DFT results

CoAlO3 (space group R-3) | HSE06+BSE | energy of the lowest bright exciton 3.986 eV